Computed values

Si₄Ge₃Sn [R3m, #160]; r2SCAN; unit cell volume (hexagonal axes): 545.8 Å³; number of formula units Z: 3
2H-tungsten disulfide [P6₃/mmc, #194]; rev-vdW-DF2; conventional cell volume (Z = 2): 108.0 Å³; volume per atom: 17.99 Å³